Computed values

With r²SCAN, we obtain for Co1 Sc1 Sn1 in Pnma an energy above hull (E_hull) of 22 meV per atom, a cohesive energy (E_coh) of 4.46 eV/atom, a total density of states (TDOS) at E_F of 0.32 per eV per atom, a bare linear specific-heat coefficient γ_b of 2.25 mJ/(mol K²), a D_calc of 6.65 g/cc and a DFT+SOC formation energy of -0.453 eV/atom. Calculations on Ga3 Sb3 Ti10 in P-62m with PBEsol+DMFT at 600 K with a fixed double counting yield a proportion of states on the magnetic ions at the poorer edge of the DMFT band gap, defined as 0 if the gap is absent or set by a broad band of 0.00 % and an electronic heat capacity coefficient by DMFT of 38.1 mJ/(mol K²). Calculations on Be1 S2 Zn1 in Pna21 with a learned potential, harmonic, on a structure that the potential relaxed and DFT didn't yield a first phononic band gap edge ratio from a machine-learned interatomic potential (upper/lower, 1 when there is no gap) of 1.24, an E_ZP (ML potential) of 58.1 meV per atom and a S_vib (298 K, MLIP) of 86.4 J/(mol K). Calculations on In4 Mg1 Y5 in P4/mmm with r²SCAN yield an energy above hull (E_hull) of 55 meV per atom, a cohesive energy (E_coh) of 3.71 eV/atom, a total density of states (TDOS) at E_F of 0.53 per eV per atom, a bare linear specific-heat coefficient γ_b of 12.5 mJ/(mol K²) and a D_calc of 5.80 g/cc. Calculations on Cr1 Mn4 V3 in P4/mmm with r²SCAN yield an energy above hull (E_hull) of 0.0 meV per atom, a cohesive energy (E_coh) of 3.98 eV/atom, a total density of states (TDOS) at E_F of 0.47 per eV per atom, a bare linear specific-heat coefficient γ_b of 8.80 mJ/(mol K²) and a D_calc of 6.49 g/cc. With r²SCAN+rVV10, we obtain for a-Si0.8Al0.2O0.271N1.086 (remark: a learned potential made the glass) a S_vib(300 K) of 1.30 k_B per atom and a zero-point vibrational energy of 108 meV per atom. With PBEsol+DMFT, we obtain for Co1 Ir1 Os4 Si2 in P-4m2 (on the lattice of Mo4IrCoSi2) an electronic specific heat coefficient of 51.856 mJ/(mol K²). With r²SCAN+U+rVV10, we obtain for bismuth manganese oxynitrate (Bi3Mn4O12(NO3)) in P312 a phonon contribution to the entropy (T = 50 K) of 46 J/(mol K), a phonon contribution to the entropy (T = 100 K) of 136 J/(mol K), a phonon contribution to the entropy (T = 200 K) of 306 J/(mol K), a phonon contribution to the entropy (T = 298 K) of 451 J/(mol K), a phonon contribution to the entropy (T = 600 K) of 780 J/(mol K) and a phonon contribution to the entropy (T = 1000 K) of 1053 J/(mol K). With PBEsol+DMFT, we obtain for Ni3 Pt1 in I4/mmm an electronic specific heat coefficient of 47.00 mJ/(mol K²). Calculations on C4 Ga1 V8 in C2/m with r²SCAN yield an energy above hull (E_hull) of 41 meV per atom, a cohesive energy (E_coh) of 5.97 eV/atom, a total density of states (TDOS) at E_F of 0.69 per eV per atom, a bare linear specific-heat coefficient γ_b of 21.3 mJ/(mol K²) and a D_calc of 6.03 g/cc. Calculations on amorphous Si68N32 at 2.447 g/cm³ with r²SCAN+rVV10 (remark: a learned potential made the glass) yield a S_vib(300 K) of 1.80 k_B per atom and a zero-point vibrational energy of 83.8 meV per atom. Calculations on Ir1 Mn3 Sc2 in R-3m with PBEsol+DMFT yield an electronic specific heat coefficient of 37.830 mJ/(mol K²). Calculations on La1 Sr1 Zn4 in Pmmm with r²SCAN yield an energy above hull (E_hull) of 23 meV per atom, a cohesive energy (E_coh) of 2.24 eV/atom, a total density of states (TDOS) at E_F of 0.89 per eV per atom, a bare linear specific-heat coefficient γ_b of 12.54 mJ/(mol K²) and a D_calc of 5.63 g/cc. With r²SCAN, we obtain for Cu1 Pd1 in P-6m2 an entropy at 298.15 K of 71.50 J/(mol K). Calculations on Ga5 Rh9 Y4 in R-3m with r²SCAN yield an energy above hull (E_hull) of 0.0 meV per atom, a cohesive energy (E_coh) of 5.31 eV/atom, a total density of states (TDOS) at E_F of 0.47 per eV per atom, a bare linear specific-heat coefficient γ_b of 20.0 mJ/(mol K²) and a D_calc of 8.82 g/cc. Calculations on Mo1 Nb2 Zr1 in P4/mmm with r²SCAN yield an energy above hull (E_hull) of 77 meV per atom, a cohesive energy (E_coh) of 6.04 eV/atom, a total density of states (TDOS) at E_F of 1.14 per eV per atom, a bare linear specific-heat coefficient γ_b of 10.80 mJ/(mol K²) and a D_calc of 8.36 g/cc.